Computed values

SrScSn (space group P4/nmm) by r2SCAN -> shear modulus 28.6 GPa, Young's modulus 69.8 GPa, Poisson ratio 0.22, density 4.42 g/cm³, hydrostatic bulk modulus 41.6 GPa, universal anisotropy index 0.06
orthorhombic AlZnAg₃Mg (space group Cmcm) by r2SCAN -> bulk modulus 92 GPa
orthorhombic Ti₃La₂BaO₁₀ (space group Cmcm) by r2SCAN -> strongest infrared line 126 cm-1, strongest infrared line's intensity 2457 km/mol, total infrared intensity 24112 km/mol, highest polar longitudinal frequency 880 cm-1
tetragonal Ti₂Cu₂Tb₂Ba₂O₁₁ (space group P4/mmm) by r2SCAN (remark: 4f levels left out; 4f moments left out) -> gap slope with pressure 7.2 meV/GPa, calculated gap slope with log volume -0.99 eV, log moment slope with log volume 0.10, hydrostatic bulk modulus 138 GPa